K4Pr3NpS8 (space group R-3m)
functional: r2SCAN+rVV10
valence band effective density of states N_v at 300 K: 1.2e+20 per cm³
ΔE to next VB (same spin): 0.00 eV
energy distance to the opposite-spin VBM: 1.68 eV

CaCu5-type Ni5Th
functional: DFT-r2SCAN
ρλ figure of merit along the worst transport axis: 14.1 ×10⁻¹⁶ Ω m²
spin polarisation of the current: 10 %

CaIrGa2Al2 (space group Pmma)
functional: DFT-r2SCAN
n(Ir 5d) per atom summed over filled states: 8.2
Ir 5d-band center vs. E_F (occupied states): -3.39 eV
n(Ga 4s) per atom summed over filled states: 1.2
Ga 4s-band center vs. E_F (occupied states): -6.26 eV
n(Ga 4p) per atom summed over filled states: 2.4
Ga 4p-band center vs. E_F (occupied states): -2.82 eV

Pb2S3 (space group C2/m, monoclinic)
functional: r2SCAN+rVV10
lowest Γ-point phonon frequency excluding acoustic modes (imaginary reported as negative): 32.41 cm^-1

zinc-blende ZnS, Zn vacancy
functional: DFT-HSE06
metastable transition level ε(0/−1) measured from the VBM: 1.00 eV
metastable transition level ε(0/−1) measured down from the CBM: 2.38 eV
metastable transition level ε(−1/−2) measured from the VBM: 0.87 eV
metastable transition level ε(−1/−2) measured down from the CBM: 2.50 eV

CaGaAs (space group Cmcm)
functional: DFT-r2SCAN
atomic volume: 24 A^3/atom

lanthanum pentaphosphide (space group P21/m, monoclinic)
functional: DFT-r2SCAN
La-site V_zz: 9.34 ×10²¹ V/m²
asymmetry parameter of the electric field gradient at La: 0.16
La NQCC (absolute value): 46.5 MHz
highest NQR transition frequency for La: 9.95 MHz

tetragonal MoSi2(101) on orthorhombic LaAsTe(001)
functional: r2SCAN+rVV10 with HSE06 band edges
remark: this method failed a lab check: a barrier's change between two metals on one substrate
electron injection barrier: 0.0347 eV